Calculated properties

At the r²SCAN level, Pd4Pb (I4/m) shows a total moment μ_tot of 0.00 μB per formula unit.

According to PBE+U, Co2S3O8 (C2/c) has a total moment μ_tot of 0.00 μB per formula unit.

According to WC, L12 FePt3 (Pm-3m) (remark: not the ground state) has a total moment μ_tot of 4.25 μB per formula unit.

According to r²SCAN, Ga3AsP2 (P3m1) has a total moment μ_tot of 0.00 μB per formula unit.

According to r2SCAN+rVV10, nickel polonide (P63/mmc) has a total moment μ_tot of 0.00 μB per formula unit.

At the r2SCAN+U level, MgVP2O7 (C2) shows a total moment μ_tot of 0.00 μB per formula unit.

At the GGA-PBE level, L10 FeNi shows a total moment μ_tot of 3.23 μB per formula unit.

At the r²SCAN level, HgTl5Te2 (Pbam) shows a total moment μ_tot of 0.00 μB per formula unit.

According to HSE, Nb2Mn (I4/mcm) has a total moment μ_tot of 1.66 μB per formula unit.

According to r²SCAN, Li2BiPuO6 (R-3) has a total moment μ_tot of 0.00 μB per formula unit.

At the HSE06+D3 level, Zn9O8(OH)F (C2) shows a total moment μ_tot of 0.00 μB per formula unit.

According to r²SCAN, Co2ZrAl (Fm-3m) has a total moment μ_tot of 0.00 μB per formula unit.

According to r²SCAN, NiP2F12 (I-42d) (remark: another spin order may be lower) has a total moment μ_tot of 2.00 μB per formula unit.

According to HSEsol, VTlF2 (R-3m) (remark: other calculations of this phase find no net moment) has a total moment μ_tot of 2.99 μB per formula unit.

At the r2SCAN+rVV10 level, CuIn3Sb2Se2 (P-4m2) shows a total moment μ_tot of 0.00 μB per formula unit.

According to r²SCAN, Li6CaSn2Bi (Immm) has a total moment μ_tot of 0.00 μB per formula unit.

According to r²SCAN, Ni3CoPt2 (Pm) has a total moment μ_tot of 5.05 μB per formula unit.

According to r2SCAN+U+rVV10, Pb5CuBr12 (C2/m) has a total moment μ_tot of 1.00 μB per formula unit.

At the r2SCAN+U level, SnMo2O6 (P21/c) shows a total moment μ_tot of 4.00 μB per formula unit.

According to r2SCAN+rVV10, TbBiCl6 (C2) (remark: 4f moments left out) has a total moment μ_tot of 0.00 μB per formula unit.

At the r²SCAN level, HfPtBe (Pnma) shows a total moment μ_tot of 0.00 μB per formula unit.

According to rev-vdW-DF2, antifluorite sodium oxide has a total moment μ_tot of 0.00 μB per formula unit.

According to r²SCAN, SbO(PO4) (C2/c) has a total moment μ_tot of 0.00 μB per formula unit.

At the HISS level, elpasolite Cs2NaUCl6 shows a total moment μ_tot of 3.0 μB per formula unit.

According to r²SCAN, AgCrTiS4 (I212121) has a total moment μ_tot of 0.00 μB per formula unit.

At the r²SCAN level, L10 CoPt (P4/mmm) shows a total moment μ_tot of 2.45 μB per formula unit.

At the r2SCAN+rVV10 level, Li2MgCl4 (I-42m) shows a total moment μ_tot of 0.00 μB per formula unit.

At the r2SCAN+rVV10 level, GaSn2Cl5 (I4/mcm) shows a total moment μ_tot of 0.00 μB per formula unit.

According to r²SCAN, Sr3YIr8 (R3m) (remark: the magnetic order is undecided) has a total moment μ_tot of 1.52 μB per formula unit.

According to r²SCAN, Li2MoSiN4 (I-4) has a total moment μ_tot of 0.00 μB per formula unit.

At the r²SCAN level, B2 VRu (Pm-3m) shows a total moment μ_tot of 0.8 μB per formula unit.

According to optB86b-vdW, Ba4Cu (C2/m) has a total moment μ_tot of 0.00 μB per formula unit.